Calculated properties

Within DFT-HSE06, a Mg atom occupying a La lattice site in LaO9Ta3 in C2/m, no. 12 is found to have a trap level E_t − E_v (+/−) of 0.84 eV and a trap depth E_c − E_t (+/−) of 2.95 eV. Within r²SCAN with HSE06 band edges, a missing O atom in CaO2Zn in Pna2_1, no. 33 (site 4a at 0.1 0.14 0.45) (remark: further charges may be stable) is found to have a trap level E_t − E_v (2+/+) of 2.10 eV, a trap depth E_c − E_t (2+/+) of 1.74 eV, a trap level E_t − E_v (+/0) of 2.29 eV and a trap depth E_c − E_t (+/0) of 1.55 eV. Within r²SCAN with HSE06 band edges, a F atom occupying an O lattice site in MgO6Pt3 in Cmmm, no. 65 (site 4j at 0 0.15 0.5) (remark: further charges may be stable) is found to have a trap level E_t − E_v (+/−) of 0.58 eV and a trap depth E_c − E_t (+/−) of 0.75 eV. An Y atom occupying a Cd lattice site in cubic cadmium(II) telluride was studied in r²SCAN+rVV10 with HSE06 band edges (remark: further charges may be stable), where its trap level E_t − E_v (+/0) equals 1.56 eV and its trap depth E_c − E_t (+/0) equals 0.01 eV. A Sn atom occupying an As lattice site in pyrite-type platinum diarsenide was studied in r²SCAN with HSE06 band edges, where its trap level E_t − E_v (0/−) equals 0.00 eV and its trap depth E_c − E_t (0/−) equals 0.60 eV. Within DD-RSH-CAM, O vacancy in K2ZrGe2O7 in C2/c (site 4e at 0 0.14 0.25) is found to have a trap level E_t − E_v (2+/0) of 4.27 eV and a trap depth E_c − E_t (2+/0) of 3.69 eV. Within DFT-HSE06, a missing O atom in silver(I) tellurite (Ag2TeO3) in P2_1/c, no. 14 (remark: further charges may be stable; From another starting structure this defect rearranged the whole cell, so a lower form exists, its energies are upper limits, and its levels may be wrong) is found to have a trap level E_t − E_v (2+/+) of 0.50 eV, a trap depth E_c − E_t (2+/+) of 2.61 eV, a trap level E_t − E_v (+/0) of 0.92 eV and a trap depth E_c − E_t (+/0) of 2.20 eV. Within r²SCAN with HSE06 band edges, a missing O atom in O8SnTi3 in Immm, no. 71 (site 4i at 0 0 0.31) (remark: further charges may be stable; By its imaginary polar vibration the perfect crystal would distort at 0 K, and these numbers are for the undistorted form) is found to have a trap level E_t − E_v (2+/+) of 3.07 eV and a trap depth E_c − E_t (2+/+) of 0.31 eV. Within r²SCAN with HSE06 band edges, an Y atom occupying a Sr lattice site in strontium dihydroxide (Sr(OH)2) in Pnma, no. 62 is found to have a trap level E_t − E_v (+/0) of 5.66 eV, a trap depth E_c − E_t (+/0) of 0.26 eV, a trap level E_t − E_v (0/−) of 5.74 eV and a trap depth E_c − E_t (0/−) of 0.18 eV. Within DFT-HSE06, an Al atom occupying a Te lattice site in O7SeTe2 in Pmn2_1, no. 31 is found to have a trap level E_t − E_v (−/3−) of 2.28 eV and a trap depth E_c − E_t (−/3−) of 2.27 eV. Within r²SCAN with HSE06 band edges, a Li atom occupying a Cd lattice site in ordered Cd0.5Zn0.5S in Pna2_1, no. 33 is found to have a trap level E_t − E_v (+/0) of 0.23 eV, a trap depth E_c − E_t (+/0) of 2.45 eV, a trap level E_t − E_v (0/−) of 0.29 eV and a trap depth E_c − E_t (0/−) of 2.40 eV. Within r²SCAN with HSE06 band edges, a N atom occupying an O lattice site in CaO4Zn3 in Cm, no. 8 (site 2a at 0.31 0 0.29) (remark: further charges may be stable) is found to have a trap level E_t − E_v (3+/0) of 0.93 eV, a trap depth E_c − E_t (3+/0) of 2.09 eV, a trap level E_t − E_v (0/−) of 1.77 eV and a trap depth E_c − E_t (0/−) of 1.25 eV. The vacancy-Al pair (v_N–Al_Si) in sinoite (disilicon dinitride oxide) was studied in DFT-r2SCAN (remark: Al_Si–v_N(+2) can rearrange into a lower defect; Al_Si–v_N can rearrange into a lower defect), where its trap level E_t − E_v (2+/0) equals 0.22 eV. Within r²SCAN with HSE06 band edges, interstitial Ge in SnGeO4 in I41md (remark: further charges may be stable) is found to have a trap level E_t − E_v (4+/2+) of 1.99 eV, a trap depth E_c − E_t (4+/2+) of 1.07 eV, a trap level E_t − E_v (2+/+) of 3.00 eV, a trap depth E_c − E_t (2+/+) of 0.06 eV, a trap level E_t − E_v (+/0) of 3.04 eV and a trap depth E_c − E_t (+/0) of 0.01 eV. Within r²SCAN with HSE06 band edges, interstitial O in orthorhombic yttrium tungstate is found to have a trap level E_t − E_v (+/0) of 1.01 eV, a trap depth E_c − E_t (+/0) of 5.14 eV, a trap level E_t − E_v (0/−) of 3.43 eV, a trap depth E_c − E_t (0/−) of 2.73 eV, a trap level E_t − E_v (−/2−) of 3.88 eV and a trap depth E_c − E_t (−/2−) of 2.27 eV. A missing F atom in CaF6Sn in Fm-3m, no. 225 was studied in DD-RSH-CAM, where its trap level E_t − E_v (+/0) equals 9.13 eV, its trap depth E_c − E_t (+/0) equals 4.36 eV, its trap level E_t − E_v (0/−) equals 10.37 eV and its trap depth E_c − E_t (0/−) equals 3.12 eV.